Calculated properties

DFT (r2SCAN) gives YPt2Ge2 [P4/nmm] an ε_2^inter(0.5 eV) of 49, an ε_2^inter(0.75 eV) of 34, an ε_2^inter(1 eV) of 28, an ε_2^inter(1.25 eV) of 22, an ε_2^inter(1.5 eV) of 18 and an ε_2^inter(2 eV) of 13.
r2SCAN with HSE06 band edges predicts that the O_Te defect in RuTe2 [Pa-3] (remark: further charges may be stable) has an ε(4+/3+) − E_v of 0.14 eV, an E_c − ε(4+/3+) of 0.60 eV, an ε(3+/2+) − E_v of 0.26 eV, an E_c − ε(3+/2+) of 0.48 eV, an ε(2+/0) − E_v of 0.31 eV and an E_c − ε(2+/0) of 0.43 eV.
HSE06+D3 predicts that spinel Cr2HgS4 (remark: D3 may have made this false) has a unit cell dimension a of 10.181 angstrom. Experiment gives Cr2HgS4 (Fd-3m) a = 10.273 Å (spinel, 298 K).
r2SCAN+rVV10 gives Ba2CeMg2Bi4 [C2/m] a zz component of the Ba electric-field-gradient tensor in its principal axis system of 1.04 ×10²¹ V/m², a barium electric field gradient (EFG) asymmetry parameter of 0.06, a magnitude of C_Q(Ba) of 5.92 MHz, a highest pure quadrupole resonance frequency of barium of 2.96 MHz, a zz component of the Mg electric-field-gradient tensor in its principal axis system of 0.53 ×10²¹ V/m² and a magnesium electric field gradient (EFG) asymmetry parameter of 0.60.
r2SCAN with spin–orbit coupling predicts that holes in LiCaN [Pnma] has a S (300 K, doping 1e+18 cm⁻³) of 680 uV/K, a S (300 K, doping 1e+19 cm⁻³) of 482 uV/K, a S (300 K, doping 1e+20 cm⁻³) of 290 uV/K and a S (300 K, doping 1e+21 cm⁻³) of 145 uV/K.
hybrid DFT (HSE06) gives Ta3Co3Al2 [R32] a mean density of states in a window of roughly ±0.2 eV centred on E_F of 0.504 states/eV per atom.
DFT (r2SCAN) predicts that Pt4Sb4Ti3 [I-42m] has a ⟨q_Bader⟩(Ti) of 1.55 e, a ⟨q_Bader⟩(Pt) of -1.43 e and a ⟨q_Bader⟩(Sb) of 0.27 e.
optPBE-vdW predicts that the Sn_W defect (next to 6 Te) in Mo2STe7W2 [P3m1] (1 in 6) (remark: doubtful: it includes the strain energy of another functional's geometry) has a substitution energy of 2.70 eV.
DFT (r2SCAN) gives As2BaHf2 [I4/mmm] a crystal density of 8.227 g/cc, an average nearest-neighbor distance of 2.884 angstrom, a unit cell dimension a of 4.315 angstrom, a c lattice constant of 13.96 angstrom and a mean distance d_avg of the 4 nearest atoms from the Hf site of 2.713 angstrom.
EAM (force field) predicts that CoCuNi2Pt4 [P4mm] (remark: without LO-TO splitting) has an ω_max(Γ) of 245 1/cm.
r2SCAN with spin–orbit coupling gives holes in SeSr5Te4 [I4/mmm] a S (300 K, doping 1e+18 cm⁻³) of 436 uV/K, a S (300 K, doping 1e+19 cm⁻³) of 248 uV/K, a S (300 K, doping 1e+20 cm⁻³) of 99 uV/K and a S (300 K, doping 1e+21 cm⁻³) of 28 uV/K.
Boltzmann equation in r2SCAN gives InO6SnTa [P321] (temperature: 300) a direction-averaged lattice contribution to the thermal conductivity at room temperature from Boltzmann transport theory at the r2SCAN level of 7.77 W/(m K), a κ_lat along the lowest-conductivity axis (T = 300 K, r²SCAN) of 7.60 W/(m K), a highest-to-lowest directional ratio of lattice thermal conductivity κ_l at room temperature obtained by solving the BTE with r2SCAN force constants of 1.04, an average relative linewidth ⟨Γ/ω⟩ at room temperature from the r2SCAN phonon Boltzmann equation of 1.45 % and a fraction of the phonon thermal conductivity carried by interband tunneling at room temperature (r2SCAN BTE) of 5.90 %.